crystal; space group; method; spacing of the two lowest CBs [eV]; hole effective mass mp* [mₑ]; valence band DOS mass [mₑ]; Nv at 300 K [cm^-3]; splitting of the top two valence bands [eV]
UO2F2; R-3m; r²SCAN+rVV10; 0.00; 4.4; 4.5; 2.4e+20; 1.11